DFT results

| Formula | Symmetry | Theory | Formation energy with SOC [eV atom⁻¹] | N(EF) with SOC [per eV per atom] |
|---|---|---|---|---|
| Ba2CmTiO6 | Fm-3m | r²SCAN | -3.211 | 0.39 |